DFT results

ScWO$_{4}$Cl [P4/nmm, #129]; G0W0@r2SCAN; smallest direct quasiparticle gap from G0W0 on top of r2SCAN 6.30 eV; minimum direct gap minus fundamental gap from G0W0 on top of r2SCAN 0.00 eV
rutile SnO$_{2}$; G0W0@r2SCAN; smallest direct quasiparticle gap from G0W0 on top of r2SCAN 3.42 eV; minimum direct gap minus fundamental gap from G0W0 on top of r2SCAN 0.00 eV [expt.: band gap = 3.7 eV (rutile, 0 K)]
Cs2Sr3Br8 [C2/m]; G0W0@r2SCAN; smallest direct quasiparticle gap from G0W0 on top of r2SCAN 7.59 eV; minimum direct gap minus fundamental gap from G0W0 on top of r2SCAN 0.13 eV